{"formula": "R-3m Y2C(0001) on F-43m CdTe(110)", "xc": "r2SCAN+rVV10", "remark": "this method failed a lab check: work of separation", "ideal work of separation [J/m2]": 1.91}